DFT results

BaSrCdSb2 [Cmc2_1] was studied in PBEsol, where its lowest optical-branch frequency at the BZ center (negative for an imaginary mode) equals 49.62 cm-1.